LuAu3 (space group Pmmn) by DFT (r2SCAN) => formation enthalpy -0.7 eV per atom
monoclinic TlRuOCl₄ (space group No. 12) by r²SCAN+rVV10 => formation enthalpy -1.0 eV per atom
m-lanthanum vanadate by DFT (r2SCAN) => formation enthalpy -3.3 eV per atom
rhombohedral In₂Al₃P₃Sb₂ (space group No. 160) by DFT-PBEsol => formation enthalpy -0.2 eV per atom
Ag3Sc3HfS8 (space group C2/m) by DFT (r2SCAN) => formation enthalpy -1.5 eV per atom
rhombohedral PdCu₂Zn₂ (space group No. 166) by r²SCAN+D3(BJ) => formation enthalpy -0.2 eV per atom
U2Co3Al9 (space group Cmcm) by DFT (r2SCAN) => formation enthalpy -0.4 eV per atom
monoclinic MgBe₂ZnSe₃S (space group No. 8) by DFT-PBEsol => formation enthalpy -0.9 eV per atom
tetragonal WMoRuRh (space group No. 123), 4 + 4 superlattice by DFT (LDA) (remark: doubtful: it includes the strain energy of another functional's geometry) => formation enthalpy -0.1 eV per atom
monoclinic GeV₃O₉ (space group No. 9) by r²SCAN+U => formation enthalpy -2.2 eV per atom
tetragonal Cs₂GeCl₄Br₂ (space group No. 139) by DFT-PBEsol => formation enthalpy -1.4 eV per atom
monoclinic In₃BN₂As₂ (space group No. 8) by DFT (r2SCAN) => formation enthalpy 0.0 eV per atom
AcZn2 (space group Imma) by DFT (r2SCAN) => formation enthalpy -0.3 eV per atom
ScGe2SbSe2S3 (space group Cm) by hybrid DFT (HSE06) => formation enthalpy -0.7 eV per atom
monoclinic In₂Ti₂O₇ (space group No. 12) by WC (remark: doubtful: it includes the strain energy of another functional's geometry) => formation enthalpy -2.4 eV per atom
rhombohedral YHIBr (space group No. 160) by r²SCAN+rVV10 => formation enthalpy -1.6 eV per atom
triclinic C₂₀H₁₂N₄S₄ (space group No. 2) by r²SCAN+rVV10 => formation enthalpy 0.1 eV per atom
cubic Laves phase TaBe₂ by r²SCAN-L => formation enthalpy -0.2 eV per atom
orthorhombic Pb₃Hg₂S₄Te (space group No. 44) by TPSS (remark: doubtful: it includes the strain energy of another functional's geometry) => formation enthalpy -0.2 eV per atom
monoclinic Ba₂ZnV₂O₈ (space group No. 14) by MS2 => formation enthalpy -2.7 eV per atom
trigonal Sc₄Ga₂CN (space group No. 164) by DFT (r2SCAN) => formation enthalpy -1.0 eV per atom
triclinic Mg₂Ti₃O₈ (space group No. 2) by PBE0 => formation enthalpy -3.1 eV per atom
rhombohedral GdNi₄Ga₂Al (space group No. 166) by SevenNet-0 (machine-learned potential) => formation enthalpy -0.5 eV per atom
MgPd6Ga (space group P4/mmm) by MACE-MPA-0 (machine-learned potential) => formation enthalpy -0.5 eV per atom